Calculated properties

orthorhombic KTl₂VO₄ (space group Pmn2₁, orthorhombic) / r2SCAN+rVV10 / hole effective mass along a 0.89 m_0 / hole effective mass along the c axis 1.8 m_0 / b-axis hole effective mass 12 m_0
monoclinic K₃BiPu₂O₉ (space group Cm, monoclinic) / r²SCAN / b-axis hole effective mass 12 m_0
rhombohedral CaReF₆ (space group R3̄, rhombohedral) / r²SCAN / effective hole mass parallel to the ab plane 37 m_0
orthorhombic Pb₄SeBr₆ (space group Imm2, orthorhombic) / r2SCAN+rVV10 / b-axis hole effective mass 4.2 m_0 / hole effective mass along a 5.0 m_0 / hole effective mass along the c axis 7.9 m_0
rhombohedral Rb₂K₂HgAs₂ (space group R3̄m, rhombohedral) / r2SCAN+rVV10 / effective hole mass parallel to the ab plane 2.3 m_0 / hole effective mass along the c axis 3.0 m_0
triclinic C₆H₆BiCl₄N₃ (space group P1̄, triclinic) / r2SCAN+rVV10 / hole effective mass at 4° from [011̄] 2.7 m_0 / mh* (5° from a*) 16 m_0 / hole effective mass at 17° from [011] 30 m_0
tetragonal CuAuGa₂Te₄ (space group I4̄, tetragonal) / r2SCAN+rVV10 / effective hole mass parallel to the ab plane 0.45 m_0 / hole effective mass along the c axis 0.42 m_0
FeGeOSe (space group Pca21) / r²SCAN / hole effective mass along the c axis 3.0 m_0 / hole effective mass along a 12 m_0